We ran r2SCAN+U on CoBr₂ [P4₂/nmc, tetragonal] and found that its max. atomic moment is 2.60 μB, its μ0M is 0.00 T and its E(lowest non-FM order) − E(FM) is -26.9 meV per magnetic atom. Measurements on CoBr2 (hexagonal, P-3m1) find an ordered moment of 2.8 μB (for Co, neutron diffraction).
We ran r²SCAN on MoBO₃ [P6₃22, hexagonal] and found that its max. atomic moment is 1.74 μB, its μ0M is 0.00 T and its E(lowest non-FM order) − E(FM) is -28.5 meV per magnetic atom.
We ran r2SCAN+U on Li₂MgFeO₄ [C222₁, orthorhombic] (remark: the magnetic order is undecided) and found that its max. atomic moment is 3.36 μB, its μ0M is 0.67 T and its E(lowest non-FM order) − E(FM) is 0.0 meV per magnetic atom.
When Hf₅ZrTi₃ [P6₃/mcm, hexagonal] is calculated with r²SCAN, the max. atomic moment is 0.63 μB, the μ0M is 0.00 T, the magnitude of the spin polarisation of the Fermi-level density of states is 0.00 % and the E(lowest non-FM order) − E(FM) is -8 meV per magnetic atom.
We ran r²SCAN on CaMo [P4/nmm, tetragonal] and found that its max. atomic moment is 0.19 μB, its μ0M is 0.01 T and its magnitude of the spin polarisation of the Fermi-level density of states is 5 %.
When AuHf8Zr7O32 [P1] is calculated with r²SCAN (remark: the magnetic order is undecided), the max. atomic moment is 0.39 μB, the μ0M is 0.02 T and the E(lowest non-FM order) − E(FM) is 0.0 meV per magnetic atom.
When Ti₄MoCo [P3m1, trigonal] is calculated with r²SCAN, the max. atomic moment is 1.17 μB, the μ0M is 0.26 T and the magnitude of the spin polarisation of the Fermi-level density of states is 35 %.
We ran r²SCAN on Pb₅Cu₂(CO₃)(SO₄)₃(OH)₆ [Pmn2₁, orthorhombic] and found that its max. atomic moment is 0.69 μB, its μ0M is 0.00 T and its E(lowest non-FM order) − E(FM) is -6 meV per magnetic atom.